DFT results

[DFT (r2SCAN)] La3Li2Sn2 (Immm): volume per atom = 30 A^3/atom
[BEEF-vdW] Sr3Mg3SeTeS4 (C2): volume per atom = 25 A^3/atom
[DFT (r2SCAN)] Fe3Pd4Cu (P4/mmm, #123): volume per atom = 14 A^3/atom
[DFT (r2SCAN)] Sr3Ga3N5 (P-1): volume per atom = 15 A^3/atom
[r²SCAN+rVV10] Ga2SeS (P63mc): volume per atom = 23 A^3/atom
[optPBE-vdW] 2H-niobium disulphide (P6_3/mmc, #194): volume per atom = 20 A^3/atom
[r²SCAN+U] RhTi23O48 (Cm, #8): volume per atom = 12 A^3/atom
[HSEsol] RhIr2 (I4/mmm, #139): volume per atom = 14 A^3/atom
[hybrid DFT (HSE06)] Lu2NbPO8 (P-42m, #111): volume per atom = 11 A^3/atom
[DFT (r2SCAN)] La2Co3Si5 (Ibam, #72): volume per atom = 16 A^3/atom
[rVV10] Hf2ZrSnSe8 (C2/m): volume per atom = 26 A^3/atom
[r²SCAN+U] CaV4O4(PO4)4 (P-1): volume per atom = 12 A^3/atom